Calculated properties

When La5In4Sn (P4/mmm) is calculated with r2SCAN, the nearest neighbours (La–Sn) is 3.36 Å and the nearest neighbours (La–In) is 3.42 Å.
When monoclinic La8CoNi2Rh (P2/m, no. 10) is calculated with r2SCAN, the nearest neighbours (La–Co) is 2.70 Å, the nearest neighbours (La–Ni) is 2.75 Å and the nearest neighbours (La–Rh) is 2.83 Å.
We ran r²SCAN+rVV10 on HgInGaTe4 (I-4) and found that its nearest neighbours (Ga–Te) is 2.63 Å, its nearest neighbours (In–Te) is 2.81 Å and its nearest neighbours (Hg–Te) is 2.84 Å.
We ran r2SCAN on tetragonal InGa2 (I4/mmm, no. 139) and found that its nearest neighbours (Ga–Ga) is 2.85 Å and its nearest neighbours (In–In) is 3.16 Å.
We ran r2SCAN on Ba2Zn3Ga (Cm) and found that its nearest neighbours (Zn–Ga) is 2.49 Å, its nearest neighbours (Zn–Zn) is 2.49 Å, its nearest neighbours (Ba–Ga) is 3.52 Å and its nearest neighbours (Ba–Zn) is 3.53 Å.
When orthorhombic Ac2PuO6 (Pnnm, no. 58) is calculated with r2SCAN, the nearest neighbours (Pu–O) is 1.97 Å and the nearest neighbours (Ac–O) is 2.43 Å.
We ran r2SCAN on rhombohedral Mg2Pt3Ga (R-3m, no. 166) and found that its nearest neighbours (Pt–Ga) is 2.50 Å and its nearest neighbours (Mg–Pt) is 2.89 Å.
When monoclinic Y2Au2Zn3 (C2/m, no. 12) is calculated with r2SCAN, the nearest neighbours (Zn–Zn) is 2.51 Å, the nearest neighbours (Au–Zn) is 2.71 Å and the nearest neighbours (Y–Au) is 2.98 Å.
We ran r2SCAN on La2NiPd4As3 (P-4m2) and found that its nearest neighbours (Ni–Pd) is 2.47 Å, its nearest neighbours (Pd–As) is 2.47 Å and its nearest neighbours (La–As) is 3.30 Å.
When monoclinic CoIr2Te6 (C2/m, no. 12) is calculated with r2SCAN, the nearest neighbours (Co–Te) is 2.57 Å and the nearest neighbours (Ir–Te) is 2.62 Å.
We ran r2SCAN on orthorhombic SrZn2Al5 (Immm, no. 71) and found that its nearest neighbours (Zn–Al) is 2.53 Å and its nearest neighbours (Sr–Zn) is 3.23 Å.
We ran r²SCAN+rVV10 on Cr2TiTe4 (C2/m) and found that its nearest neighbours (Cr–Te) is 2.71 Å and its nearest neighbours (Ti–Te) is 2.79 Å.
When hexagonal SrPt3Ge2 (P6/mmm, no. 191) is calculated with r2SCAN, the nearest neighbours (Pt–Ge) is 2.56 Å and the nearest neighbours (Sr–Ge) is 3.33 Å.
We ran r²SCAN+rVV10 on γ-elemental nitrogen and found that its nearest neighbours (N–N) is 1.09 Å.
When monoclinic Y4RhIn (C2/c, no. 15) is calculated with r2SCAN, the nearest neighbours (Y–Rh) is 2.81 Å and the nearest neighbours (Y–In) is 3.20 Å.
When orthorhombic Ti2Co2Ni (Cmcm, no. 63) is calculated with r2SCAN, the nearest neighbours (Ti–Co) is 2.44 Å and the nearest neighbours (Ti–Ni) is 2.51 Å.
We ran r2SCAN on MgScAlS4 (Imma) and found that its nearest neighbours (Al–S) is 2.27 Å, its nearest neighbours (Mg–S) is 2.56 Å and its nearest neighbours (Sc–S) is 2.56 Å.
When orthorhombic SrLaAgSe3 (Pnma, no. 62) is calculated with r²SCAN+rVV10, the nearest neighbours (Ag–Se) is 2.62 Å, the nearest neighbours (La–Se) is 2.99 Å and the nearest neighbours (Sr–Se) is 3.13 Å.
We ran r²SCAN+rVV10 on Ge2SiAs3 (C2/m) and found that its nearest neighbours (Si–Si) is 2.34 Å, its nearest neighbours (Si–As) is 2.41 Å, its nearest neighbours (Ge–As) is 2.44 Å and its nearest neighbours (Ge–Ge) is 2.44 Å.
We ran r2SCAN on Mn3As2 (C2/m) and found that its nearest neighbours (Mn–As) is 2.50 Å.
We ran r2SCAN on monoclinic Mg13Mn (C2/m, no. 12) and found that its nearest neighbours (Mg–Mn) is 2.86 Å and its nearest neighbours (Mg–Mg) is 2.93 Å.
When Y2Au4In3 (P-3m1) is calculated with r2SCAN, the nearest neighbours (Au–In) is 2.91 Å and the nearest neighbours (Y–Au) is 2.95 Å.
When tetragonal MgRhGe (I4/mmm, no. 139) is calculated with r2SCAN, the nearest neighbours (Rh–Ge) is 2.54 Å and the nearest neighbours (Mg–Rh) is 2.74 Å.
We ran r2SCAN on K2CrHf2S6 (C2/m) and found that its nearest neighbours (Cr–S) is 2.48 Å, its nearest neighbours (Hf–S) is 2.53 Å and its nearest neighbours (K–S) is 3.14 Å.
We ran r2SCAN on Cu(O2)F (Pmn21) and found that its nearest neighbours (O–O) is 1.30 Å, its nearest neighbours (Cu–O) is 1.91 Å and its nearest neighbours (Cu–F) is 1.96 Å.
When Ir2ZrIn (Pmmm) is calculated with r2SCAN, the nearest neighbours (Ir–Zr) is 2.83 Å and the nearest neighbours (Ir–In) is 2.84 Å.
When monoclinic Sc4Rh2Pt3 (C2/m, no. 12) is calculated with r2SCAN, the nearest neighbours (Sc–Pt) is 2.66 Å and the nearest neighbours (Sc–Rh) is 2.69 Å.
We ran r2SCAN on rhombohedral RaGa2As2O7 (R32, no. 155) and found that its nearest neighbours (Ga–O) is 1.76 Å, its nearest neighbours (As–O) is 1.78 Å and its nearest neighbours (Ra–O) is 2.88 Å.
We ran r2SCAN on triclinic MgAl2Si6O16 (P1, no. 1) and found that its nearest neighbours (Si–O) is 1.57 Å, its nearest neighbours (Al–O) is 1.71 Å and its nearest neighbours (Mg–O) is 1.96 Å.
When hexagonal BaPdBi (P-6m2, no. 187) is calculated with r²SCAN+rVV10, the nearest neighbours (Pd–Bi) is 2.72 Å and the nearest neighbours (Ba–Pd) is 3.65 Å.
When triclinic C17H11FN4O3S2 (P-1, no. 2) is calculated with r²SCAN+rVV10, the nearest neighbours (C–H) is 1.08 Å, the nearest neighbours (C–O) is 1.22 Å, the nearest neighbours (O–N) is 1.22 Å, the nearest neighbours (C–N) is 1.31 Å, the nearest neighbours (C–F) is 1.35 Å and the nearest neighbours (C–C) is 1.38 Å.
When MnC4N6 (P42/mnm) is calculated with r2SCAN, the nearest neighbours (C–N) is 1.16 Å and the nearest neighbours (Mn–N) is 2.16 Å.